Calculated properties

Formula & Symmetry & Functional & Result \\
\hline
KI & Fm-3m & LDA & unit-cell volume (Z = 4) 319.5 Å³ \\
InGa$_{3}$Al$_{2}$As$_{6}$ & Pmm2, no. 25 & PET-OMAD-S (machine-learned potential) & unit-cell volume (Z = 1) 283.9 Å³ \\
ZnIn$_{2}$SnSb$_{4}$ & I-42m, no. 121 & PET-MAD-S 1.6 (machine-learned potential) & unit-cell volume 531.2 Å³; number of atoms in the cell 16 \\
perovskite CaMoO$_{3}$ & - & r2SCAN & unit-cell volume 236.8 Å³; number of formula units Z 4 \\